Simulation summary

## Fe₂PdP (iron palladium phosphide) (space group Cmcm)
r2SCAN + SOC results
Pd orbital moment for magnetization along the c axis: 0.004 μB

## intermetallic Ti₅VIr₂ (space group P4̄m2)
r2SCAN + SOC results
V orbital moment for magnetization along the c axis: -0.017 μB

## Cs2PtO2 (space group I4/mmm)
r2SCAN + SOC results
Pt orbital moment for magnetization along the c axis: 0.081 μB
O orbital moment for magnetization along the b axis: 0.017 μB

## intermetallic VMn₁₁Ga₂Al₂ (space group R3̄m)
r2SCAN + SOC results
V orbital moment for magnetization along the c axis: -0.022 μB
μ_orb of V (spins ∥ a): -0.021 μB

## FeNi₂InN (iron nickel indium nitride) (space group P4/mmm)
r2SCAN + SOC results
Fe orbital moment for magnetization along the c axis: 0.052 μB
Ni orbital moment for magnetization along the c axis: 0.009 μB
N orbital moment for magnetization along the c axis: 0.000 μB
μ_orb of Ni (spins ∥ a): 0.009 μB
μ_orb of N (spins ∥ a): 0.003 μB

## CuMnGaO4 (space group P4122)
r2SCAN + SOC results
Cu orbital moment for magnetization along the c axis: 0.026 μB
Mn orbital moment for magnetization along the c axis: -0.014 μB
μ_orb of Cu (spins ∥ a): 0.028 μB
μ_orb of Mn (spins ∥ a): -0.015 μB

## TiV2Mn3 (space group P4/mmm)
r2SCAN + SOC results
Ti orbital moment for magnetization along the c axis: -0.011 μB
V orbital moment for magnetization along the c axis: -0.022 μB
μ_orb of V (spins ∥ a): -0.023 μB

## intermetallic Ti₂MnCo₃ (space group P6₃/mmc)
r2SCAN + SOC results
Co orbital moment for magnetization along the c axis: 0.083 μB
μ_orb of Co (spins ∥ a): 0.070 μB

## intermetallic Sc₂CoCu (space group P4/mmm)
r2SCAN + SOC results
Co orbital moment for magnetization along the c axis: 0.042 μB
μ_orb of Sc (spins ∥ a): -0.003 μB
μ_orb of Co (spins ∥ a): 0.044 μB

## HfCoSn (space group F-43m)
r2SCAN + SOC results
Co orbital moment for magnetization along the c axis: 0.070 μB
μ_orb of Co (spins ∥ a): 0.072 μB

## VCr₂B₆ (vanadium chromium boride) (space group P6/mmm)
r2SCAN + SOC results
μ_orb of Cr (spins ∥ a): -0.016 μB

## CrNiPt2 (space group Pmmm)
r2SCAN + SOC results
Cr orbital moment for magnetization along the c axis: 0.065 μB
Cr orbital moment for magnetization along the b axis: 0.037 μB

## MnGaCr₄S₈ (manganese gallium chromium sulfide) (space group F4̄3m)
r2SCAN + SOC results
μ_orb of Mn (spins ∥ a): 0.004 μB
μ_orb of Cr (spins ∥ a): -0.019 μB

## KCrW₂O₈ (potassium chromium tungsten oxide) (space group P3̄m1)
r2SCAN + SOC results
m_orb(Cr) for M ∥ [0.50 1 0.02]: -0.044 μB

## CrGeOS (space group R3m)
r2SCAN + SOC results
Cr orbital moment for magnetization along the b axis: -0.025 μB

## Y₆CrTe₂ (yttrium chromium telluride) (space group P6̄2m)
r2SCAN + SOC results
μ_orb of Cr (spins ∥ a): -0.029 μB

## V2MnNiIr2Al2 (space group P-4m2)
r2SCAN + SOC results
V orbital moment for magnetization along the c axis: -0.001 μB
μ_orb of V (spins ∥ a): 0.003 μB

## K3AgCu2Cl8 (space group C2/m)
r2SCAN + SOC results
Cu orbital moment for magnetization along the b axis: 0.034 μB
m_orb(Cu) for M ∥ [−0.63 0 1]: 0.033 μB

## CoRu3Ga4 (space group P4/mmm)
r2SCAN + SOC results
Co orbital moment for magnetization along the c axis: 0.047 μB

## intermetallic Zr₃VFe₈ (space group R3m)
r2SCAN + SOC results
V orbital moment for magnetization along the c axis: -0.062 μB
μ_orb of V (spins ∥ a): -0.052 μB

## La3Co4Ga4 (space group I-43m)
r2SCAN + SOC results
orbital moment μL of Co with magnetisation parallel to [101]: 0.075 μB
orbital moment μL of Co with magnetisation parallel to [1 0 1̄]: 0.074 μB

## intermetallic Fe₂Co (space group I4/mmm)
r2SCAN + SOC results
μ_orb of Co (spins ∥ a): 0.062 μB

## intermetallic CaNi₄In (space group F4̄3m)
r2SCAN + SOC results
μ_orb of Ni (spins ∥ a): 0.016 μB

## intermetallic FeNiRh₄Al₂ (space group P4/mmm)
r2SCAN + SOC results
Fe orbital moment for magnetization along the c axis: 0.048 μB
Ni orbital moment for magnetization along the c axis: 0.079 μB
Rh orbital moment for magnetization along the c axis: 0.025 μB
μ_orb of Fe (spins ∥ a): 0.046 μB
μ_orb of Ni (spins ∥ a): 0.068 μB
μ_orb of Rh (spins ∥ a): 0.024 μB